DFT results

compound & space group & case & method & remark & result \\
\hline
Au3Ca2Ge & Pmm2 & - & r2SCAN & - & electronic DOS at the Fermi energy 0.32 per eV per atom \\
Li2BF5 & Fddd & Si atom occupying a B lattice site (SiB), 1 out of 4 & SOGGA & - & net spin magnetic moment per cell 1 μ_B; largest on-site spin moment 0.283 μ_B \\
AlGaIn2Sb2P2 & P1 & - & PET-OMat-S+D3(BJ) (machine-learned potential) & - & volume 26.8 Å^3/atom \\
ZnIn3Ga3Ge2 & P-62m & - & r2SCAN & - & Ge-site V_zz 0.99 ×10²¹ V/m²; EFG asymmetry (Ge) 0.00; magnitude of C_Q(Ge) 4.67 MHz; highest Ge NQR frequency 0.779 MHz \\
(0 0 1)-oriented Ru2DySiC surface & Cmcm & top layer DySi, then Ru and, on the other side, top layer Ru, then C & r2SCAN & - & γ_avg 2.22 J m⁻²; azimuthally averaged mean surface stress (tensile > 0) 1.3 N/m \\
Sr6As2NS & P2_1/c & - & r²SCAN+rVV10 & - & As 4s PDOS per atom integrated over occupied states 1.8; normalized first moment of the occupied As 4s projected density of states about E_F -10.58 eV; As 4p PDOS per atom integrated over occupied states 4.9; normalized first moment of the occupied As 4p projected density of states about E_F -2.50 eV; N 2p PDOS per atom integrated over occupied states 4.9; normalized first moment of the occupied N 2p projected density of states about E_F -2.24 eV \\
amorphous InGaZnO4 & - & H in an interstitial position (H_i), average over sites, Fermi level at the valence band maximum, referenced to the H2 molecule & HSE06 & this method failed its lab check; a learned potential made the glass; only 1 of 12 sites gave a value; the carrier often lies away from the defect & ΔE_f (charge state 0) 0.73 eV \\
Zr3CrS8 & R-3m & - & r²SCAN+rVV10 & - & energy cost of exfoliation per unit area (ΔE_exf) 17.5 meV/Å²; E_exfol/atom 66 meV/atom; exfoliation energy relative to a lower-energy bulk stacking 20.3 meV/Å²; N(E_F) of the monolayer 0.30 per eV per atom; monolayer work function 6.85 eV \\
MgHfN2 & R-3m & at 300 K & r2SCAN & - & κ_L along a 21 W/(m K); lattice thermal conductivity κ_l in the b direction 21 W/(m K); phonon thermal conductivity parallel to c 12 W/(m K) \\
LiKSeF6 & P312 & - & HSE06 & - & computed smallest direct gap 5.81 eV; computed SOC-corrected band gap 5.63 eV \\
Ag2TeS & Cm & - & r²SCAN+rVV10 & - & distance to the convex hull 50 meV/atom; cohesive energy E_c 3.01 eV/atom; ρ 6.69 g/cm^3; heat of formation with spin-orbit effects included -0.029 eV/atom \\
C10H7Br2NO3S & P-1 & - & r²SCAN + spin-orbit coupling & - & valence-band spin-splitting energy 0.00 meV; valence-band spin-splitting constant 0.00 eV Å; spin splitting of the conduction band 0.00 meV; k-linear conduction-band spin-splitting coefficient 0.00 eV Å \\